Within r²SCAN, MoMn3Ni12 in P4/mmm is found to have a mass density of 8.86 g/cm^3, an energy relative to the most stable decomposition products of 17 meV atom⁻¹, an energy of cohesion of 4.60 eV atom⁻¹ and an electronic DOS g(EF) of 0.53 per eV per atom.